## Ga$_{3}$BP$_{4}$ (space group R3m), uniaxial [0001] strain of -2%
DFT-r2SCAN results
strain energy E$_{s}$: 4.909 meV per atom
uniaxial stress (+ tensile, − compressive): -4.344 GPa